PET-MAD-S 1.6 (machine-learned potential) run on CuGa5Se8 [#111] finished: unit cell volume (14 atoms) = 335.8 Å³, volume per atom = 23.98 Å³